compound  space group  system  theory  remark  result
C4H14N2O16Se6Zn2  P-1  -  r²SCAN+rVV10  -  mean atoms-in-molecules (AIM) charge on N -1.12 e; mean atoms-in-molecules (AIM) charge on H 0.30 e; mean atoms-in-molecules (AIM) charge on Zn 1.43 e; mean atoms-in-molecules (AIM) charge on C 0.26 e; mean atoms-in-molecules (AIM) charge on Se 2.06 e; mean atoms-in-molecules (AIM) charge on O -1.14 e
tetragonal Ti2WGe2  P4/mbm  -  PBEsol  -  elastic modulus C33 239.4 GPa; elastic modulus C44 123.1 GPa; Poisson's ratio (Hill) 0.273; polycrystalline longitudinal elastic wave velocity v_l 5.754 km/s; transverse wave speed c_T in a polycrystalline solid 3.214 km/s; Debye temperature derived from elastic moduli 430.2 K
pyrochlore Lu2V2O7  Fd-3m  at 9 GPa  MACE-MPA-0 (machine-learned potential)  without LO-TO splitting  ω_max(Γ) 693 cm^-1
a-In2O3–SnO2–Ga2O3–WO3 (29.3 mol% In2O3, 32.9 mol% SnO2, 13.6 mol% Ga2O3, 24.3 mol% WO3)  -  -  r²SCAN+rVV10  a learned potential made the glass  electronic dielectric constant ε_el 4.19; static dielectric constant 15.5
trigonal Cs3SrPb2Cl9  P-3m1  -  r²SCAN+rVV10  -  electron effective mass in the ab plane 0.54 m_0; electron m* (∥ c) 1.2 m_0
triclinic C16H14N4O3S  P-1  -  r²SCAN+rVV10  -  N 2p orbital occupancy per atom 3.1; DOS-weighted average of E − E_VBM over occupied N 2p states -5.58 eV; S 3p orbital occupancy per atom 3.9; DOS-weighted average of E − E_VBM over occupied S 3p states -3.62 eV
hexagonal NaCdP  P63/mmc  -  vdW-DF3-opt1  doubtful: the gap is so narrow that the bands may be inverted  electron effective mass m* 0.03 m_0
Sr3LaY3Te8  R-3m  -  r²SCAN+rVV10  -  minimum Y–Te interatomic distance 3.09 Å; minimum La–Te interatomic distance 3.24 Å; minimum Sr–Te interatomic distance 3.27 Å
(201) orthorhombic ThMnCo4 surface  Cmmm  -  r2SCAN  perhaps lowered by a distortion  surface energy σ 1.93 J/m^2
cubic Ba2AgBi  Fm-3m  -  r²SCAN+rVV10  -  V/N 36.3 Å³/atom
cubic MgZnCo4S8  F-43m  -  r2SCAN  -  formation energy -0.71 eV/atom
orthorhombic CsFe4Se4  Amm2  -  r2SCAN  -  largest atomic magnetic moment 3.19 μ_B; μ_0M_s 0.00 T; magnetic energy difference ΔE = E_other − E_FM (lowest-energy other order) -132 meV per magnetic atom
(101) orthorhombic Ba3PdZn2 surface  Pnma  -  r2SCAN  -  workfunction 2.28 eV
monoclinic RhPSe  P21/c  -  r²SCAN shifted to the HSE06 gap  -  calculated optical absorption onset relative to E_g 0.62 eV; direct absorption edge (α = 10 μm⁻¹) 1.88 eV; α at 589 nm (direct transitions only) 26 per μm; maximum theoretical PV efficiency for a 0.5-micrometer-thick absorber (direct absorption only) 15.7 %
orthorhombic Ti2IrAu2  Cmmm  -  r2SCAN  -  volume scaling exponent of the magnetic moment 1.12; hydrostatic bulk modulus 163 GPa
monoclinic Ti2Ni7  C2/m  -  r2SCAN  -  density of states within about 0.2 eV of the Fermi energy 0.889 states/eV per atom
RbLiSiF6  P312  neutral F vacancy, 27-atom cell  HSE06  -  average outward movement of the atoms coordinating the defect site -0.022 Å; largest displacement magnitude among host-lattice atoms 0.156 Å
monoclinic InNb3O9  P21  neutral oxygen-site vacancy  r2SCAN  -  vacancy-induced change in total magnetic moment 0.00 μ_B
orthorhombic MgPb2S2Se  Immm  -  SevenNet-l3i5 (machine-learned potential)  -  lowest optical phonon frequency at Γ (imaginary shown as negative) 39.08 cm^-1
monoclinic Ti2MoGa2  C2/m  -  r2SCAN  -  V/N 15.6 Å³/atom
trigonal Ba3P6O6N8  P-3  oxygen self-interstitial, Δμ from equilibrium with the host's decomposition products  r²SCAN with HSE06 band edges  -  formation energy (E_F = E_g/2) 1.97 eV
cubic VRuP  F-43m  lattice parameters set to VRuAs values  HSE06  -  calculated minimum direct energy gap 1.930 eV
monoclinic La3NiGa  C2/m  -  r2SCAN  -  V/N 26.2 Å³/atom
orthorhombic Cr3Rh5  Amm2  -  r2SCAN  -  volume scaling exponent of the magnetic moment 1.46; hydrostatic bulk modulus 207 GPa